First-principles data

## FeSbS (space group P21/c), Cl on S's site
r2SCAN with HSE06 band edges results
emission linewidth at 300 K for electron capture by the +1 charge state: 0.24 eV

## NiPd₂Pt (space group P4/mmm, No. 123)
r2SCAN meta-GGA results
Vzz(Ni): -3.69 ×10²¹ V/m²
nickel electric field gradient (EFG) asymmetry parameter: 0.00
absolute value of the nuclear quadrupole coupling constant of nickel: 14.4 MHz
position of the highest-frequency peak in the nickel NQR spectrum: 7.22 MHz
Vzz(Pd): 1.31 ×10²¹ V/m²

## 37Al₂O₃–63CaO glass (mol%)
r2SCAN meta-GGA results
remark: a learned potential made the glass
static dielectric constant ε0: 10.451

## Ra₃In₂O₅Cl₂ (space group I4/mmm, No. 139)
r2SCAN shifted to the HSE06 gap results
no(589 nm): 2.01
refractive index for 589 nm light polarised parallel to the c-axis: 1.96

## Ca₅Au₄ (space group P2₁/c, No. 14), (102) facet
r2SCAN meta-GGA results
surface energy σ: 0.7 J m⁻²

## CoGa₂Se₄ (space group I4̄2m, No. 121), +1.5% equibiaxial strain in (001)
PBEsol+DMFT results
largest paramagnetic-state d-shell local moment at long times: 2.833 μ_B
largest instantaneous d-electron local moment: 2.873 μ_B

## Y5As4Te (space group Immm)
r2SCAN+rVV10 results
reflectivity (450 nm): 36 %
reflectivity (550 nm): 35 %
reflectivity (633 nm): 32 %
reflectivity (650 nm): 32 %

## Sr₂BeSi₂O₇ (space group P4̄2₁m, No. 113)
r2SCAN shifted to the HSE06 gap results
n∞: 1.66
high-frequency dielectric constant: 2.74
real refractive index (589 nm): 1.67
long-wavelength refractive-index anisotropy: 0.024
Δn(589 nm): 0.025
Abbe number (νd): 74